We ran r2SCAN+rVV10 on trigonal KLiSbCl₆ (P-31c) and found that its VB effective density of states at 300 K is 1e+21 cm⁻³, its ΔE to next VB (same spin) is 0.00 eV and its ΔE to VB top of opposite spin is 1.71 eV.
When tetragonal Sr₂MnSbO₆ (I4/m) is calculated with r2SCAN+U, the VB effective density of states at 300 K is 1.4e+19 cm⁻³, the ΔE to next VB (same spin) is 1.05 eV and the ΔE to VB top of opposite spin is 1.21 eV.
We ran r2SCAN+U+rVV10 on trigonal KNaWCl₆ (P-31c) and found that its VB effective density of states at 300 K is 2.1e+20 cm⁻³, its ΔE to next VB (same spin) is 0.00 eV and its ΔE to VB top of opposite spin is 1.23 eV.
When Ag7CoF12 (P-1) is calculated with r2SCAN+U, the VB effective density of states at 300 K is 3.8e+20 cm⁻³, the ΔE to next VB (same spin) is 0.01 eV and the ΔE to VB top of opposite spin is 0.06 eV.
We ran r2SCAN+U on rhombohedral MgMnSc₂O₆ (R-3) and found that its VB effective density of states at 300 K is 1.7e+20 cm⁻³, its ΔE to next VB (same spin) is 0.21 eV and its ΔE to VB top of opposite spin is 0.04 eV.
We ran r2SCAN+U on triclinic MnV₃Sb₂(PO₄)₆ (P1) and found that its VB effective density of states at 300 K is 8.1e+20 cm⁻³, its ΔE to next VB (same spin) is 0.01 eV and its ΔE to VB top of opposite spin is 1.62 eV.
When Tl3CuCd2F9 (C2/m) is calculated with r2SCAN, the VB effective density of states at 300 K is 1.3e+20 cm⁻³, the ΔE to next VB (same spin) is 0.92 eV and the ΔE to VB top of opposite spin is 0.71 eV.
We ran r2SCAN+rVV10 on rhombohedral ytterbium oxychloride (R-3m) and found that its VB effective density of states at 300 K is 9.5e+19 cm⁻³, its ΔE to next VB (same spin) is 0.20 eV and its ΔE to VB top of opposite spin is 0.40 eV.
We ran r2SCAN on triclinic Bi₂₅O₃₈ (P1) and found that its VB effective density of states at 300 K is 3.5e+20 cm⁻³, its ΔE to next VB (same spin) is 0.51 eV and its ΔE to VB top of opposite spin is 0.56 eV.
We ran r2SCAN+U on orthorhombic Fr₃VCl₆·4H₂O (Immm) and found that its VB effective density of states at 300 K is 5.1e+20 cm⁻³, its ΔE to next VB (same spin) is 0.00 eV and its ΔE to VB top of opposite spin is 0.80 eV.
When triclinic C₃H₁₂CuN₂O₉S (P-1) is calculated with r2SCAN+rVV10, the VB effective density of states at 300 K is 7.8e+20 cm⁻³, the ΔE to next VB (same spin) is 0.35 eV and the ΔE to VB top of opposite spin is 0.56 eV.
When rhombohedral TlIn₂UI₆ (R3) is calculated with r2SCAN+U, the VB effective density of states at 300 K is 2.4e+20 cm⁻³, the ΔE to next VB (same spin) is 0.01 eV and the ΔE to VB top of opposite spin is 0.55 eV.
We ran r2SCAN+rVV10 on orthorhombic RbNp₂Br₇ (Cmmm) and found that its VB effective density of states at 300 K is 1.4e+20 cm⁻³, its ΔE to next VB (same spin) is 0.01 eV and its ΔE to VB top of opposite spin is 1.55 eV.
When Tl2VF6 (C2/m) is calculated with r2SCAN+U, the VB effective density of states at 300 K is 4.4e+20 cm⁻³, the ΔE to next VB (same spin) is 1.36 eV and the ΔE to VB top of opposite spin is 1.41 eV.